Simulation summary

trigonal SnSiO4 (P312) (P312 ordering, 88% unlike pairs) was studied in HSE06, where its volume equals 20 Å³ per atom.
tetragonal Zr3AuIn2 (P4/mmm) was studied in r²SCAN, where its colour CIELAB (L*) equals 73, its colour CIELAB (a*) equals 2, its colour CIELAB (b*) equals 1 and its colour CIELAB (C*) equals 2.
Within HSE06+D3(BJ), triclinic C8H20Cu2I2N4S4 (P-1) (at 0.5 GPa) (remark: doubtful) is found to have a hole mass (harmonic mean over directions) of 6.110 m_e.
orthorhombic Hf2Mo2C3N (Pmmm) was studied in GGA-PBEsol, where its bulk modulus equals 281 GPa.
Within r²SCAN, rhombohedral Sr2Cu6Zn3 (R-3c) is found to have a reflectance (450 nm) of 59 %, a reflectance (550 nm) of 68 %, a reflectance (633 nm) of 68 % and a reflectance (650 nm) of 68 %.
Within r²SCAN, Cu3Au-type ZrIr3 is found to have a states at the Fermi level per eV per atom of its element (Zr 4d) of 0.30 and a states at the Fermi level per eV per atom of its element (Ir 5d) of 0.61.
Within r²SCAN, tetragonal Mn3Rh4Ga (I4/mmm) is found to have a states at the Fermi level per eV per atom of its element (Mn 3d) of 0.32, a states at the Fermi level per eV per atom of its element (Rh 4d) of 0.84, a states at the Fermi level per eV per atom of its element (Ga 4s) of 0.050 and a states at the Fermi level per eV per atom of its element (Ga 4p) of 0.17.
orthorhombic MgAg5Zn6 (Immm) was studied in r²SCAN, where its states at the Fermi level equals 0.24 per eV per atom.